First-principles data

Calculations on the strontium–yttrium complex (Sr_Hf–Y_Hf) in ferroelectric orthorhombic hafnium(IV) oxide with PBE0 (remark: the host may rearrange around Sr_Hf–Y_Hf(+2); the host may rearrange around Sr_Hf–Y_Hf(+1)) yield a transition level above valence band (+2/+1) of 0.79 eV.

With HSE06 hybrid DFT, we obtain for the F6PdZn (10-11) surface (R-3, No. 148) (terminated by half a plane of Zn, with F beneath, from the bulk band edges) a surface electron affinity of 7.41 eV.

Calculations on Br5Fr3Mn (I4/mcm, No. 140) with r2SCAN+U+rVV10 yield a nearest neighbours (Mn–Br) of 2.50 Å and a nearest neighbours (Fr–Br) of 3.61 Å.

With r2SCAN meta-GGA, we obtain for RbLi(BH4)2 (Cmc21) (remark: signs depend on the cell's orientation) a second-harmonic coefficient (d31) of 0.19 pm/V, a second-harmonic coefficient (d32) of 0.13 pm/V and a second-harmonic coefficient (d33) of -0.01 pm/V.

With r2SCAN meta-GGA, we obtain for Tc2ZnZr3 (P-3m1, No. 164) a formation energy of -0.42 eV/atom.

With r2SCAN meta-GGA, we obtain for Ti2FeAl3 (P63/mmc) a mean Bader charge (Ti) of 1.09 e, a mean Bader charge (Fe) of -2.89 e and a mean Bader charge (Al) of 0.23 e.

With HSEsol, we obtain for corundum-type Mg4O9Ta2 (P-3c1, No. 165) ((11-20)-plane biaxial strain: +2%, cell clamped out of plane) a computed smallest direct gap of 5.815 eV.

With r2SCAN meta-GGA, we obtain for Ni8Pt6Al (P-1) a nearest neighbours (Pt–Al) of 2.55 Å, a nearest neighbours (Ni–Ni) of 2.56 Å and a nearest neighbours (Ni–Pt) of 2.56 Å.